Calculated properties

compound, symmetry, observed, theory, result
fluorite-type AuGa2, -, -, revPBE+D3, elastic modulus C33 100 GPa; elastic modulus C44 22.4 GPa; elastic modulus C66 22.4 GPa
mullite-type BiMn2O5, -, -, r2SCAN+rVV10, elastic modulus C33 299 GPa; elastic modulus C44 86.5 GPa; elastic modulus C66 73.3 GPa
β1-Ni3Si, -, -, r2SCAN+D3, elastic modulus C33 364 GPa; elastic modulus C44 160 GPa; elastic modulus C66 160 GPa
hcp Zr, -, "C33 164.9 GPa (α, single crystal), C44 32 GPa (hexagonal, single crystal, 293 K), C66 35.5 GPa (hexagonal, single crystal, 298 K)", r2SCAN+rVV10, elastic modulus C33 172 GPa; elastic modulus C44 33.4 GPa; elastic modulus C66 45.9 GPa
antifluorite Be2B, -, -, HSEsol, elastic modulus C33 260 GPa; elastic modulus C44 136 GPa; elastic modulus C66 136 GPa
Ni3V2O8, Cmce, -, RPBE, elastic modulus C33 196 GPa; elastic modulus C44 57.5 GPa; elastic modulus C66 52.1 GPa
CuAl2Se4, I-42m, -, DFT-PBEsol, elastic modulus C33 63.92 GPa; elastic modulus C44 26.71 GPa; Poisson's ratio ν_H in the Hill approximation 0.300; longitudinal wave speed c_L in a polycrystal 3.876 km s⁻¹; polycrystalline transverse sound velocity 2.071 km s⁻¹; Debye temperature (elastic) 243.8 K
L12 Cu3Au, "Pm-3m, No. 221", "C44 66.3 GPa (fcc, single crystal, ordered)", AM05, elastic modulus C33 214 GPa; elastic modulus C44 83.9 GPa; elastic modulus C66 83.9 GPa
La4 Mg1 Sr1, "P4/mmm, No. 123", -, WC, elastic modulus C33 38.48 GPa; elastic modulus C44 25.09 GPa; Poisson's ratio ν_H in the Hill approximation 0.272; longitudinal wave speed c_L in a polycrystal 2.985 km s⁻¹; polycrystalline transverse sound velocity 1.669 km s⁻¹; Debye temperature (elastic) 168.4 K
B8 Lu1 Sc3, "P6/mmm, No. 191", -, HISS, elastic modulus C33 425.3 GPa; elastic modulus C44 202.5 GPa; formation energy referenced to the P6/mmm phases of ScB2 and LuB2 9.082 meV atom⁻¹; Poisson's ratio ν_H in the Hill approximation 0.105; longitudinal wave speed c_L in a polycrystal 9.580 km s⁻¹; polycrystalline transverse sound velocity 6.364 km s⁻¹
Al1 Sn1 Y1, "P-6m2, No. 187", -, hybrid DFT (HSE06), elastic modulus C33 97.76 GPa; elastic modulus C44 47.28 GPa; Poisson's ratio ν_H in the Hill approximation 0.272; longitudinal wave speed c_L in a polycrystal 4.642 km s⁻¹; polycrystalline transverse sound velocity 2.598 km s⁻¹; Debye temperature (elastic) 299.7 K
Al3 Ir2 Rh1, "P4/mmm, No. 123", -, DFT-PBEsol, elastic modulus C33 364.5 GPa; elastic modulus C44 131.3 GPa; orientationally averaged unscreened plasma frequency 4.242 eV; basal-plane Drude plasma energy ħω_p 4.261 eV; c-axis Drude plasma frequency 4.203 eV; ⟨ρλ⟩ (orientational average) 21.73 10⁻¹⁶ Ω m²
YB6, Pm-3m, -, DFT-PBE, elastic modulus C33 458 GPa; elastic modulus C44 33.3 GPa; elastic modulus C66 33.3 GPa
Zr2SnC MAX phase, P63/mmc, -, MS2, elastic modulus C33 242 GPa; elastic modulus C44 98.5 GPa; elastic modulus C66 88.2 GPa
Ag2 Al1 Y3, "P4/mmm, No. 123", -, DFT-PBEsol, elastic modulus C33 101.2 GPa; elastic modulus C44 42.90 GPa; orientationally averaged unscreened plasma frequency 3.169 eV; basal-plane Drude plasma energy ħω_p 3.466 eV; c-axis Drude plasma frequency 2.470 eV; ⟨ρλ⟩ (orientational average) 21.94 10⁻¹⁶ Ω m²
CsPbBiCl6, P312, -, DFT-PBEsol, elastic modulus C33 9.76 GPa; elastic modulus C44 5.02 GPa; Poisson's ratio ν_H in the Hill approximation 0.363; longitudinal wave speed c_L in a polycrystal 2.062 km s⁻¹; polycrystalline transverse sound velocity 0.955 km s⁻¹; Debye temperature (elastic) 95.08 K
zircon-type TbPO4, -, -, rVV10, elastic modulus C33 349 GPa; elastic modulus C44 69.5 GPa; elastic modulus C66 15.8 GPa
Ta3TiC2Pb2, P3m1, -, hybrid DFT (HSE06), elastic modulus C33 256.7 GPa; elastic modulus C44 83.46 GPa; Poisson's ratio ν_H in the Hill approximation 0.269; longitudinal wave speed c_L in a polycrystal 4.528 km s⁻¹; polycrystalline transverse sound velocity 2.544 km s⁻¹; Debye temperature (elastic) 334.4 K
rock-salt AgCl, -, "C44 6.25 GPa (single crystal, 293 K, ultrasonic)", DFT (r2SCAN), elastic modulus C33 71.1 GPa; elastic modulus C44 5.7 GPa; elastic modulus C66 5.7 GPa
As1 Ca1 Li1, "P-6m2, No. 187", -, DFT-PBEsol, elastic modulus C33 101.1 GPa; elastic modulus C44 16.78 GPa; Poisson's ratio ν_H in the Hill approximation 0.235; longitudinal wave speed c_L in a polycrystal 5.090 km s⁻¹; polycrystalline transverse sound velocity 2.995 km s⁻¹; Debye temperature (elastic) 358.6 K